Computed values

Nb$_{6}$Ta [I4/mmm] | r2SCAN | colour CIELAB (L*) 77 | colour CIELAB (a*) 2 | colour CIELAB (b*) -3 | colour CIELAB (C*) 4
BaCu$_{3}$Si$_{2}$ [C2/m] | r2SCAN | colour CIELAB (L*) 73 | colour CIELAB (a*) 2 | colour CIELAB (b*) 4 | colour CIELAB (C*) 4